Calculations on V2MnSe4 (C2/m, No. 12) with r2SCAN yield a principal EFG component Vzz at the Mn site of -1.67 ×10²¹ V/m², a (Vxx − Vyy)/Vzz at the Mn site of 0.28, an abs(CQ) for Mn of 13.3 MHz, a max. NQR freq. (Mn) of 3.93 MHz, a principal EFG component Vzz at the V site of 2.97 ×10²¹ V/m² and a (Vxx − Vyy)/Vzz at the V site of 0.15. Calculations on CsKBeBr4 (P21/m) with r²SCAN+rVV10 yield a principal EFG component Vzz at the Cs site of 3.53 ×10²¹ V/m², a (Vxx − Vyy)/Vzz at the Cs site of 0.31, an abs(CQ) for Cs of 0.293 MHz, a max. NQR freq. (Cs) of 0.062 MHz, a principal EFG component Vzz at the K site of 1.14 ×10²¹ V/m² and a (Vxx − Vyy)/Vzz at the K site of 0.54. With r2SCAN, we obtain for normal spinel magnesium orthostannate (Fd-3m, No. 227) a principal EFG component Vzz at the Mg site of 0.103 ×10²¹ V/m², a (Vxx − Vyy)/Vzz at the Mg site of 0.00, an abs(CQ) for Mg of 0.495 MHz, a max. NQR freq. (Mg) of 0.148 MHz, a principal EFG component Vzz at the Sn site of 0.00 ×10²¹ V/m² and a principal EFG component Vzz at the O site of 9.60 ×10²¹ V/m². Calculations on Sn4AuRh3Sr2 (P-4m2, No. 115) with r2SCAN yield a principal EFG component Vzz at the Sr site of 1.45 ×10²¹ V/m², a (Vxx − Vyy)/Vzz at the Sr site of 0.43, an abs(CQ) for Sr of 10.7 MHz and a max. NQR freq. (Sr) of 1.76 MHz. Calculations on Sn3GaPd (C2/m, No. 12) with r2SCAN yield a principal EFG component Vzz at the Pd site of 0.89 ×10²¹ V/m², a (Vxx − Vyy)/Vzz at the Pd site of 0.57, an abs(CQ) for Pd of 14.2 MHz, a max. NQR freq. (Pd) of 4.03 MHz, a principal EFG component Vzz at the Ga site of 10.1 ×10²¹ V/m² and a (Vxx − Vyy)/Vzz at the Ga site of 0.43. With r2SCAN, we obtain for eakerite (Ca2Al2SnSi6O18(OH)2·2H2O) a principal EFG component Vzz at the Ca site of -2.03 ×10²¹ V/m², a (Vxx − Vyy)/Vzz at the Ca site of 0.40, an abs(CQ) for Ca of 2.00 MHz, a max. NQR freq. (Ca) of 0.422 MHz, a principal EFG component Vzz at the Al site of -0.91 ×10²¹ V/m² and a (Vxx − Vyy)/Vzz at the Al site of 0.60. With r2SCAN, we obtain for Mn2Y2GeSiC (Cm, No. 8) a principal EFG component Vzz at the Ge site of 8.73 ×10²¹ V/m², a (Vxx − Vyy)/Vzz at the Ge site of 0.23, an abs(CQ) for Ge of 41.4 MHz, a max. NQR freq. (Ge) of 6.87 MHz, a principal EFG component Vzz at the Si site of 3.74 ×10²¹ V/m² and a (Vxx − Vyy)/Vzz at the Si site of 0.12. With r2SCAN, we obtain for CaSiO3 (C2/c) a principal EFG component Vzz at the Si site of -4.82 ×10²¹ V/m² and a (Vxx − Vyy)/Vzz at the Si site of 0.48. With r2SCAN, we obtain for Sc2Si (P4/nmm, No. 129) a principal EFG component Vzz at the Si site of -0.43 ×10²¹ V/m² and a (Vxx − Vyy)/Vzz at the Si site of 0.00. With r2SCAN, we obtain for Au12Pd6Mn (R-3, No. 148) a principal EFG component Vzz at the Mn site of 1.50 ×10²¹ V/m², a (Vxx − Vyy)/Vzz at the Mn site of 0.00, an abs(CQ) for Mn of 12.0 MHz, a max. NQR freq. (Mn) of 3.59 MHz, a principal EFG component Vzz at the Pd site of 2.69 ×10²¹ V/m² and a (Vxx − Vyy)/Vzz at the Pd site of 0.36. With r2SCAN, we obtain for TiCr2Ag2S6 (P-31m, No. 162) a principal EFG component Vzz at the Ti site of -0.022 ×10²¹ V/m², an abs(CQ) for Ti of 0.133 MHz, a max. NQR freq. (Ti) of 0.029 MHz, a principal EFG component Vzz at the S site of -2.66 ×10²¹ V/m² and a (Vxx − Vyy)/Vzz at the S site of 0.91. With r2SCAN, we obtain for Zr3Rb2OF12 (R-3m, No. 166) a principal EFG component Vzz at the Zr site of -7.24 ×10²¹ V/m², a (Vxx − Vyy)/Vzz at the Zr site of 0.55, an abs(CQ) for Zr of 30.8 MHz, a max. NQR freq. (Zr) of 8.77 MHz, a principal EFG component Vzz at the O site of -0.057 ×10²¹ V/m² and a (Vxx − Vyy)/Vzz at the O site of 0.00.